Calculations on CoNiAl2 in P4/mmm with r2SCAN meta-GGA yield a unit cell volume of 46.04 Å³, a number of formula units Z of 1 and a volume per atom of 11.51 Å³.
With r2SCANh, we obtain for tetragonal V₂MoO₆ in P4₂/mnm a unit cell volume of 187.4 Å³ and a number of atoms in the cell of 18.